Sn2SeS3 (No. 6), hole carriers / r2SCAN+SOC (remark: The undoped crystal's own electrons and holes change the coefficient by 10 μV/K or more up to 10¹⁸ per cm³ at 900 K, and the second set's often at heavier doping and lower temperature too. Those values hang on the gap, and on giving electrons and holes the same relaxation time. r2SCAN usually makes a gap too narrow. HSE06 gives these bands a gap of 1.75 eV) / thermoelectric power at 300 K and a carrier density of 1e+18 cm⁻³: 562 μV K⁻¹ / thermoelectric power at 300 K and a carrier density of 1e+19 cm⁻³: 364 μV K⁻¹ / thermoelectric power at 300 K and a carrier density of 1e+20 cm⁻³: 176 μV K⁻¹ / thermoelectric power at 300 K and a carrier density of 1e+21 cm⁻³: 61 μV K⁻¹
calcium molybdenum oxide (No. 12), hole carriers / HSE06+SOC (remark: The holes are so heavy that they may hop rather than move in bands, which the calculation assumes) / thermoelectric power at 300 K and a carrier density of 1e+18 cm⁻³: 748 μV K⁻¹ / thermoelectric power at 300 K and a carrier density of 1e+19 cm⁻³: 550 μV K⁻¹ / thermoelectric power at 300 K and a carrier density of 1e+20 cm⁻³: 351 μV K⁻¹ / thermoelectric power at 300 K and a carrier density of 1e+21 cm⁻³: 154 μV K⁻¹
LaAuO (No. 129), conduction-band electrons / HSE06+SOC / thermoelectric power at 300 K and a carrier density of 1e+18 cm⁻³: -518 μV K⁻¹ / thermoelectric power at 300 K and a carrier density of 1e+19 cm⁻³: -322 μV K⁻¹ / thermoelectric power at 300 K and a carrier density of 1e+20 cm⁻³: -126 μV K⁻¹ / thermoelectric power at 300 K and a carrier density of 1e+21 cm⁻³: -14 μV K⁻¹
DyAsS (No. 62), hole carriers / hybrid DFT (HSE06) / thermoelectric power at 300 K and a carrier density of 1e+18 cm⁻³: -48 μV K⁻¹ / thermoelectric power at 300 K and a carrier density of 1e+19 cm⁻³: 95 μV K⁻¹